DFT results

Compound; Symmetry; Theory; Result; experiment
V5Cr4Al; P4/mmm; r2SCAN; "energy above hull 77 meV/atom; cohesive energy 4.12 eV/atom; states at Fermi level 0.84 per eV per atom; unenhanced Sommerfeld coefficient 19.7 mJ/(mol K²); density 6.20 g/cm³"; -
Mg2NiIr3Sn4; P-4m2; r2SCAN; "energy above hull 240 meV/atom; cohesive energy 4.36 eV/atom; states at Fermi level 0.40 per eV per atom; unenhanced Sommerfeld coefficient 9.5 mJ/(mol K²); density 9.67 g/cm³; formation energy with spin-orbit coupling -0.100 eV/atom"; -
CaMg2Ga10; No. 69; r2SCAN; "energy above hull 166 meV/atom; cohesive energy 2.68 eV/atom; states at Fermi level 0.37 per eV per atom; unenhanced Sommerfeld coefficient 11.3 mJ/(mol K²); density 5.17 g/cm³"; -
Pt3Sn2Sb; No. 63; r2SCAN; "energy above hull 1 meV/atom; cohesive energy 4.90 eV/atom; states at Fermi level 0.39 per eV per atom; unenhanced Sommerfeld coefficient 5.52 mJ/(mol K²); density 12.79 g/cm³; formation energy with spin-orbit coupling -0.516 eV/atom"; -
NiTi3S6; No. 148; r2SCAN; "energy above hull 0.0 meV/atom; cohesive energy 5.04 eV/atom; states at Fermi level 0.43 per eV per atom; unenhanced Sommerfeld coefficient 10.0 mJ/(mol K²); density 3.81 g/cm³"; Ni0.3333TiS2 (alloy): Sommerfeld coefficient 10 mJ/(mol K²)
Hf2NiRu; No. 123; r2SCAN; "energy above hull 84 meV/atom; cohesive energy 6.52 eV/atom; states at Fermi level 0.56 per eV per atom; unenhanced Sommerfeld coefficient 5.28 mJ/(mol K²); density 13.08 g/cm³; formation energy with spin-orbit coupling -0.606 eV/atom"; -
MgInCr4Se8; No. 216; r2SCAN; "energy above hull 12 meV/atom; cohesive energy 3.63 eV/atom; states at Fermi level 0.43 per eV per atom; unenhanced Sommerfeld coefficient 14.0 mJ/(mol K²); density 5.13 g/cm³"; -
Zr3InN; No. 127; r2SCAN; "energy above hull 67 meV/atom; cohesive energy 5.84 eV/atom; states at Fermi level 0.47 per eV per atom; unenhanced Sommerfeld coefficient 5.55 mJ/(mol K²); density 7.28 g/cm³"; -
Sc5Al3; No. 139; r2SCAN; "energy above hull 41 meV/atom; cohesive energy 4.23 eV/atom; states at Fermi level 0.51 per eV per atom; unenhanced Sommerfeld coefficient 9.68 mJ/(mol K²); density 3.07 g/cm³"; -
Ag3PuI2F6; No. 12; r2SCAN; "energy above hull 87 meV/atom; cohesive energy 3.65 eV/atom; states at Fermi level 0.55 per eV per atom; unenhanced Sommerfeld coefficient 15.7 mJ/(mol K²); density 5.97 g/cm³; formation energy with spin-orbit coupling -2.035 eV/atom"; -
Hf2TaPd; P4/mmm; r2SCAN; "energy above hull 56 meV/atom; cohesive energy 6.53 eV/atom; states at Fermi level 0.67 per eV per atom; unenhanced Sommerfeld coefficient 6.32 mJ/(mol K²); density 14.14 g/cm³; formation energy with spin-orbit coupling -0.335 eV/atom"; -
Sr2UNpN6; No. 12; r2SCAN; "energy above hull 77 meV/atom; cohesive energy 5.39 eV/atom; states at Fermi level 0.47 per eV per atom; unenhanced Sommerfeld coefficient 11.0 mJ/(mol K²); density 8.12 g/cm³; formation energy with spin-orbit coupling -1.239 eV/atom"; -
Ti2TaCo3; No. 123; r2SCAN; "energy above hull 6 meV/atom; cohesive energy 5.59 eV/atom; states at Fermi level 0.62 per eV per atom; unenhanced Sommerfeld coefficient 8.76 mJ/(mol K²); density 9.15 g/cm³; formation energy with spin-orbit coupling -0.337 eV/atom"; -
RuRh4In5; No. 123; r2SCAN; "energy above hull 28 meV/atom; cohesive energy 4.43 eV/atom; states at Fermi level 0.32 per eV per atom; unenhanced Sommerfeld coefficient 7.5 mJ/(mol K²); density 10.99 g/cm³"; -
CaAu2ZnGa; No. 119; r2SCAN; "energy above hull 15 meV/atom; cohesive energy 3.21 eV/atom; states at Fermi level 0.45 per eV per atom; unenhanced Sommerfeld coefficient 5.30 mJ/(mol K²); density 9.36 g/cm³; formation energy with spin-orbit coupling -0.584 eV/atom"; -
Y2RuAuC; No. 123; r2SCAN; "energy above hull 0.0 meV/atom; cohesive energy 5.75 eV/atom; states at Fermi level 0.45 per eV per atom; unenhanced Sommerfeld coefficient 5.25 mJ/(mol K²); density 8.48 g/cm³; formation energy with spin-orbit coupling -0.643 eV/atom"; -
Sc2IrZn16; No. 160; r2SCAN; "energy above hull 42 meV/atom; cohesive energy 2.28 eV/atom; states at Fermi level 0.40 per eV per atom; unenhanced Sommerfeld coefficient 17.9 mJ/(mol K²); density 7.80 g/cm³; formation energy with spin-orbit coupling -0.238 eV/atom"; -
YMgIn; No. 189; r2SCAN; "energy above hull 0.0 meV/atom; cohesive energy 3.27 eV/atom; states at Fermi level 0.13 per eV per atom; unenhanced Sommerfeld coefficient 0.93 mJ/(mol K²); density 4.97 g/cm³"; -
Ho6Co2Ga; No. 71; r2SCAN; "energy above hull 16 meV/atom; states at Fermi level 0.66 per eV per atom; unenhanced Sommerfeld coefficient 14.04 mJ/(mol K²); density 9.18 g/cm³; net moment without 4f moments 0.00 μB per formula unit"; -
Rb3Pa2H2O5; No. 139; r2SCAN; "energy above hull 40 meV/atom; cohesive energy 5.22 eV/atom; states at Fermi level 0.87 per eV per atom; unenhanced Sommerfeld coefficient 24.7 mJ/(mol K²); density 5.75 g/cm³; formation energy with spin-orbit coupling -2.414 eV/atom"; -
Ca2In3Si2; No. 12; r2SCAN; "energy above hull 116 meV/atom; cohesive energy 3.32 eV/atom; states at Fermi level 0.33 per eV per atom; unenhanced Sommerfeld coefficient 5.46 mJ/(mol K²); density 4.81 g/cm³"; -
La2Pd2Cu3; C2/m; r2SCAN; "energy above hull 52 meV/atom; cohesive energy 4.42 eV/atom; states at Fermi level 0.44 per eV per atom; unenhanced Sommerfeld coefficient 7.28 mJ/(mol K²); density 8.03 g/cm³"; -
Y3Pd4As4; No. 71; r2SCAN; "energy above hull 34 meV/atom; cohesive energy 4.78 eV/atom; states at Fermi level 0.28 per eV per atom; unenhanced Sommerfeld coefficient 7.3 mJ/(mol K²); density 7.97 g/cm³"; -
La5Zn2Al; No. 140; r2SCAN; "energy above hull 33 meV/atom; cohesive energy 3.54 eV/atom; states at Fermi level 1.01 per eV per atom; unenhanced Sommerfeld coefficient 19.12 mJ/(mol K²); density 5.95 g/cm³"; -
NdCrOSe2; No. 12; r2SCAN; "energy above hull 0.0 meV/atom; states at Fermi level 0.06 per eV per atom; unenhanced Sommerfeld coefficient 0.75 mJ/(mol K²); density 6.62 g/cm³; net moment without 4f moments 0.00 μB per formula unit"; -
RhPtAs; F-43m; r2SCAN; "energy above hull 85 meV/atom; cohesive energy 5.00 eV/atom; states at Fermi level 0.76 per eV per atom; unenhanced Sommerfeld coefficient 5.37 mJ/(mol K²); density 12.8 g/cm³; formation energy with spin-orbit coupling -0.311 eV/atom"; -
Mo2RuPd; No. 139; r2SCAN; "energy above hull 71 meV/atom; cohesive energy 5.39 eV/atom; states at Fermi level 0.51 per eV per atom; unenhanced Sommerfeld coefficient 4.76 mJ/(mol K²); density 11.27 g/cm³"; -
ScZrGe2; No. 13; r2SCAN; "energy above hull 4 meV/atom; cohesive energy 5.25 eV/atom; states at Fermi level 0.30 per eV per atom; unenhanced Sommerfeld coefficient 2.84 mJ/(mol K²); density 6.17 g/cm³"; -
Sr2CuAl2; No. 71; r2SCAN; "energy above hull 101 meV/atom; cohesive energy 3.09 eV/atom; states at Fermi level 0.60 per eV per atom; unenhanced Sommerfeld coefficient 7.05 mJ/(mol K²); density 3.71 g/cm³"; -
PdPt5; P4/mmm; r2SCAN; "energy above hull 13 meV/atom; cohesive energy 5.42 eV/atom; states at Fermi level 1.69 per eV per atom; unenhanced Sommerfeld coefficient 23.82 mJ/(mol K²); density 19.66 g/cm³; formation energy with spin-orbit coupling -0.008 eV/atom"; -
Ce3NiPt2In3; P-62m; r2SCAN; "energy above hull 0.0 meV/atom; cohesive energy 4.80 eV/atom; states at Fermi level 1.47 per eV per atom; unenhanced Sommerfeld coefficient 31.32 mJ/(mol K²); density 9.94 g/cm³; formation energy with spin-orbit coupling -0.896 eV/atom"; -
Ba2AlBiSb; No. 59; r2SCAN+rVV10; "energy above hull 98 meV/atom; cohesive energy 3.60 eV/atom; states at Fermi level 0.30 per eV per atom; unenhanced Sommerfeld coefficient 3.50 mJ/(mol K²); density 5.54 g/cm³; formation energy with spin-orbit coupling -0.885 eV/atom"; -